{"formula": "monoclinic ScHf3Pd4", "sg": "Pm", "xc": "r²SCAN", "density of states at the Fermi level [per eV per atom]": 0.74}